calcium imide (P4/nmm, #129) by rev-vdW-DF2 => average volume per atom 12.5 Å^3/atom
Li2CoSe2 (P-4m2, #115) by WC (remark: not the ground state; doubtful: it includes the strain energy of another functional's geometry) => enthalpy of formation -0.66 eV/atom
KIn3S4 (R-3m, #166) by DFT-HSE06 => calculated smallest direct gap 2.13 eV
rubidium hexafluorophosphate (R-3, #148) by DD-RSH-CAM with spin-orbit coupling => offset of the lowest direct gap above the band gap calculated with DD-RSH-CAM 0.00 eV